First-principles data

compound & symmetry & method & result \\
\hline
RbCoNpN3 & P-1 & r2SCAN meta-GGA & unit cell volume 213.7 Å³; number of formula units Z 2 \\
SbAsSe3 & P2_1/c & r2SCAN meta-GGA & unit cell volume 596.4 Å³; number of atoms in the cell 20 \\
Zr2Ti3Si4 & P21/c & r2SCAN meta-GGA & cell volume V 292.0 Å³; number of formula units Z 2 \\
Mo3Rh2Cu3 & R32 & HSE06 hybrid DFT & volume of the conventional unit cell (hexagonal axes) 331.4 Å³; number of formula units Z 3 \\
YIn2AlN4 & I4/mmm & PET-OMAD-S (machine-learned potential) & volume of the unit cell 193.9 Å³; number of formula units Z 2; volume per atom 12.12 Å³ \\
AsNO & I2_12_12_1 & r2SCAN meta-GGA & unit cell volume 178.2 Å³; number of formula units Z 4 \\
Mn2CuAl2Ga & I4/mmm & DFT (PBEsol) & conventional cell volume 307.5 Å³; number of formula units Z 4 \\
BaAg2ZnSn & Imm2 & r²SCAN+SOC & volume of the unit cell 248.6 Å³; number of atoms in the cell 10 \\
CsHgBe2F8 & C2/m & r2SCAN meta-GGA & cell volume V (Z = 2) 383.8 Å³; volume per atom 15.99 Å³ \\
LaSbS3 & Pna21 & r2SCAN meta-GGA & unit-cell volume 487.4 Å³; number of atoms in the cell 20 \\
C11H16Cl2N2OPd & C2 & r²SCAN+rVV10 & unit cell volume (132 atoms) 1291 Å³; volume per atom 9.780 Å³ \\
ZrMoN2 & P312 & r2SCAN meta-GGA & unit-cell volume (12 atoms) 133.1 Å³; volume per atom 11.09 Å³ \\
Ca2MgNAs & P4/mmm & HSE06 hybrid DFT & cell volume (5 atoms) 95.98 Å³; volume per atom 19.20 Å³ \\
Na2SrSe2 & P-3m1 & DFT (PBEsol) & unit cell volume (5 atoms) 135.7 Å³ \\
Ti4SiC2As & P-6m2 & DFT (PBEsol) & unit cell volume 102.1 Å³; number of formula units Z 1 \\
WMo2Se4Te2 & P-6m2 & DFT-LDA & unit-cell volume 196.8 Å³; number of formula units Z 1 \\